Computed values

| formula | space group | method | result |
|---|---|---|---|
| In1 N4 Sc2 Y1 | #65 | GGA-PBEsol | volume of the unit cell 197.3 Å³; number of formula units Z 2 |
| Mn2Ti3O8 | C2/m | r2SCAN+U+rVV10 | volume of the unit cell 292.5 Å³; number of formula units Z 2 |
| Cs1 F6 Rb2 Sb1 | #146 | r²SCAN | volume of the unit cell (hexagonal axes) 646.5 Å³; number of formula units Z 3 |
| Ag4 Co3 Cu8 Ni1 | #156 | EAM (force field) | volume of the unit cell 212.6 Å³; number of atoms in the cell 16 |